Simulation summary

HSE06 + spin-orbit coupling predicts that p-type carriers in hexagonal NiMoP2 (P63/mmc) has a S (900 K, doping 1e+20 cm⁻³) of -2 uV/K and a S (900 K, doping 1e+21 cm⁻³) of 4 uV/K.
r2SCAN gives monoclinic Ga12Zn5Cu2 (C2/m) a Cu 3d projected DOS at the Fermi level (states/eV per Cu atom) of 0.095, a Zn 3d projected DOS at the Fermi level (states/eV per Zn atom) of 0.011, a Ga 4s projected DOS at the Fermi level (states/eV per Ga atom) of 0.083 and a Ga 4p projected DOS at the Fermi level (states/eV per Ga atom) of 0.26.
HSE06 predicts that Ba vacancy in BaGeTeO6 (P-6c2) has a (+4/+3) defect level above the top of the valence band of 0.54 eV, a (+4/+3) defect level below the bottom of the conduction band of 4.41 eV, a (+3/+2) defect level below the bottom of the conduction band of 3.65 eV, a (+2/-2) defect level above the top of the valence band of 1.51 eV and a (+2/-2) defect level below the bottom of the conduction band of 3.44 eV.
HSE06 + spin-orbit coupling predicts that orthorhombic CuLaBaTe2Se (Cmcm) has an intrinsic thermopower at 600 K with a scattering rate proportional to the density of states of -618 uV/K and an intrinsic thermopower at 900 K with a scattering rate proportional to the density of states of -494 uV/K.
HSE06 predicts that rhombohedral Cs2K2Tc2O11P2 (R-3m) has an E_form of -2.0 eV atom⁻¹.
r2SCAN gives Ca3Pd7Zn2 (R-3m) an energy of the highest-frequency phonon mode of 34 meV.
HSE06 gives trigonal Al3Ca3SbSi2O14 (P321) a cell volume per atom of 12 A^3/atom.
r2SCAN and r2SCAN+rVV10 gives tetragonal Al2SrTe4 (I422) a static dielectric constant κ of 11.
r2SCAN+rVV10 gives GaSiSe (R-3m) a calculated smallest direct gap of 1.15 eV.
r2SCAN gives tetragonal RhMnSrP2 (I-4m2) a normalized volume derivative of the magnetic moment, (V/M)(dM/dV) of 0.74 and an incompressibility K of 73.0 GPa.
r2SCAN+rVV10 gives LiTlY2Cl8 (P2/m) a shortest Li–Cl distance of 2.54 Å, a shortest Y–Cl distance of 2.59 Å and a shortest Tl–Cl distance of 3.01 Å.
r2SCAN gives YSeS (P21/c) a single-crystal elastic constant C11 of 171 GPa, a single-crystal elastic constant C12 of 52.6 GPa, a single-crystal elastic constant C13 of 47.6 GPa, a single-crystal elastic constant C22 of 121 GPa, a single-crystal elastic constant C23 of 49.2 GPa and a single-crystal elastic constant C33 of 118 GPa.
r2SCAN predicts that tetragonal RhW4Ta5 (P4/mmm) has an occupation n_5d per Ta atom of 3.9, an occupied Ta 5d band centre relative to EF of -2.50 eV, an occupation n_5d per W atom of 5.0, an occupied W 5d band centre relative to EF of -2.20 eV, an occupation n_4d per Rh atom of 8.2 and an occupied Rh 4d band centre relative to EF of -3.56 eV.
r2SCAN predicts that rhombohedral YGdO2 (R-3m) has a single-crystal elastic constant C11 of 169 GPa, a single-crystal elastic constant C12 of 60.2 GPa, a single-crystal elastic constant C13 of 75.3 GPa, a single-crystal elastic constant C33 of 261 GPa, a single-crystal elastic constant C44 of 41.6 GPa and a single-crystal elastic constant C14 of -8.0 GPa.
HISS gives a thin (100)-oriented layer of TaMg2N3 (~10 Å slab cut parallel to {11-20} of the hexagonal parent structure, with Cd occupying the outermost Mg sites) an ionisation energy of 5.9 eV.
r2SCAN gives a neutral Ni-on-As antisite (5-fold site) in Y2Ni4CuAs3 (P-4m2) (30-atom cell) (remark: doubtful: the average over energy may be far from the value at the Fermi level itself, and can even change the other way) a D(E) averaged from about 0.4 eV below to about 0.4 eV above EF of 0.612 states/eV per atom.